First-principles data

With HISS, we obtain for CaAuZn$_{2}$Si (I4mm) (ε = -3.6% along [100], all other strain components zero) a calculated band gap of 0.00 eV.

With HSE, we obtain for CsK₂UF₈ (I4/mmm) a calculated band gap of 3.41 eV.

With HSE12s, we obtain for Y$_{2}$Cu$_{3}$Si (R$\bar{3}$m) a calculated band gap of 0.00 eV.

With PBEsol+SOC, we obtain for HfV$_{3}$P$_{2}$ (I4mm) a calculated band gap of 0.00 eV.